crystal	space group	case	method	remark	energy of substitution [eV]
Sr2CuO2ClBr	I4mm, tetragonal	substitutional potassium impurity at the strontium site (site 1 of 2), 1 of 10 replaced	r2SCAN	-	3.3
L12 MnNi3	Pm-3m, cubic	substitutional cadmium impurity at the manganese site, 1 of 8 replaced	GAM	doubtful: it includes the strain energy of another functional's geometry	1.5
ZnIn2S2Se2	P1, triclinic	substitutional iodine impurity at the selenium site (site 2 of 2), 1 of 10 replaced	HSE06	-	1.8
Sn3Ge5Si4	Cm	Sb substituting for Sn (next to 3 Ge and 1 Sn), 1 in 9	PBEsol	doubtful	0.3